When SmAgS2 (space group P43212) is calculated with DFT-r2SCAN, the electron mass (in the ab plane) is 0.66 m_e and the electron mass (along c) is 2.1 m_e.